orthorhombic Fe$_{5}$TiB$_{2}$ (Immm) by DFT-PBEsol -> density of states N(E) averaged over approximately E$_{F}$ ± 0.2 eV 0.702 states/eV per atom, spin polarization near the Fermi level -18.54 %, largest local spin magnetic moment μ$_{spin}$ 1.858 Bohr magnetons
monoclinic In$_{3}$AuAg (P2/m) by DFT-r2SCAN -> density of states N(E) averaged over approximately E$_{F}$ ± 0.2 eV 0.383 states/eV per atom
Re3S2Se2Te2 (P3m1) by TASK -> density of states N(E) averaged over approximately E$_{F}$ ± 0.2 eV 0.756 states/eV per atom
orthorhombic NiFe$_{3}$ (Cmmm) by DFT (LDA) -> density of states N(E) averaged over approximately E$_{F}$ ± 0.2 eV 1.151 states/eV per atom, mean carrier speed at the Fermi energy 3.017 10⁵ m/s, spin polarization near the Fermi level 12.86 %, largest local spin magnetic moment μ$_{spin}$ 2.125 Bohr magnetons, E$_{MAE}$ (easy axis > 0) 0.022 meV per atom, E$_{MCA}$/V (easy axis positive) 0.340 MJ/m³
Ta3RuCN3 (Pm) by optB88-vdW -> density of states N(E) averaged over approximately E$_{F}$ ± 0.2 eV 0.201 states/eV per atom
cubic Al$_{2}$AgCo (Fm-3m), under 10 GPa by SCAN -> density of states N(E) averaged over approximately E$_{F}$ ± 0.2 eV 0.535 states/eV per atom, mean carrier speed at the Fermi energy 5.487 10⁵ m/s
trigonal MoZrHfTe$_{6}$ (P3m1) by BEEF-vdW -> density of states N(E) averaged over approximately E$_{F}$ ± 0.2 eV 0.431 states/eV per atom
tetragonal Ga$_{2}$Zn$_{2}$Y (I4/mmm) by WC -> density of states N(E) averaged over approximately E$_{F}$ ± 0.2 eV 0.236 states/eV per atom
LaAg (Pm-3m), on the lattice of LaIn by BEEF-vdW -> density of states N(E) averaged over approximately E$_{F}$ ± 0.2 eV 1.248 states/eV per atom, mean carrier speed at the Fermi energy 3.700 10⁵ m/s, direction-averaged Drude plasma frequency 4.127 eV, directionally averaged resistivity–mean free path product 14.15 10⁻¹⁶ Ω m²
hafnium tin carbide MAX phase by DFT (LDA) -> density of states N(E) averaged over approximately E$_{F}$ ± 0.2 eV 0.372 states/eV per atom
orthorhombic Al$_{3}$NiCo (Imm2) by DFT (LDA) -> density of states N(E) averaged over approximately E$_{F}$ ± 0.2 eV 0.610 states/eV per atom
hexagonal Cu$_{3}$Ir (P6$_{3}$/mmc) by DFT-PBEsol -> density of states N(E) averaged over approximately E$_{F}$ ± 0.2 eV 0.949 states/eV per atom, modulus of rigidity (Hill average) 39.05 GPa, isotropic Young's modulus in the Voigt–Reuss–Hill (VRH) scheme 110.4 GPa, second-order elastic constant C$_{11}$ 272.9 GPa, second-order elastic constant C$_{12}$ 234.1 GPa, second-order elastic constant C$_{13}$ 135.4 GPa